Calculated properties

Compound; Symmetry; Method; Remark; Photon energy at which the direct absorption coefficient reaches 1 μm⁻¹ [eV]; Theoretical energy difference ΔE (absorption onset minus band gap) [eV]; Photon energy at which the direct absorption coefficient reaches 10 μm⁻¹ [eV]; Direct optical absorption coefficient α at λ = 589 nm [per μm]; Maximum theoretical PV efficiency for a 0.5-micrometer-thick absorber (direct absorption only) [%]
Rb₃B₁₂H₁₂At; R-3m, rhombohedral; r2SCAN shifted to the HSE06 gap; -; 5.37; 0.12; 6.26; 0.00; 0.0
BaAs₂O₆; P-31m, trigonal; r2SCAN shifted to the HSE06 gap; -; 5.99; 0.53; 6.33; 0.00; 0.0
DyIBr₂; C2/m, monoclinic; r2SCAN+rVV10 shifted to the HSE06 gap; 4f levels left out; 4.53; 0.37; 4.66; 0.00; 0.0
Bi2Au5F21; P-1; r2SCAN shifted to the HSE06 gap; -; 3.78; 0.19; 4.22; 0.00; 0.3
C₆H₆N₄O₂; P-1, triclinic; r2SCAN+rVV10 shifted to the HSE06 gap; -; 4.00; 0.13; 4.72; 0.00; 0.0
PtBa₈Si₂O₁₄; C2/m, monoclinic; r2SCAN shifted to the HSE06 gap; -; 4.03; 0.08; 5.08; 0.00; 0.0
MoNaF₄; P2₁/c, monoclinic; r2SCAN+U shifted to the HSE06 gap; -; 4.45; 0.40; 7.70; 0.00; 0.0
HfSrF₆; Cmme, orthorhombic; r2SCAN shifted to the HSE06 gap; -; 9.79; 0.15; 9.97; 0.00; 0.0
KSb(NO3)F3; Pbca; r2SCAN shifted to the HSE06 gap; -; 4.85; 0.09; 4.91; 0.00; 0.0
Cs₃SiS₃; C2/m, monoclinic; r2SCAN+rVV10 shifted to the HSE06 gap; -; 3.65; 0.22; 4.29; 0.00; 0.6
WNa₂Te₄O₁₂; C2/c, monoclinic; r2SCAN shifted to the HSE06 gap; -; 4.32; 0.08; 4.54; 0.00; 0.0
C₆H₁₀GdN₃O₁₁P₂; C2/c, monoclinic; r2SCAN+rVV10 shifted to the HSE06 gap; -; 4.99; 0.08; 6.12; 0.00; 0.0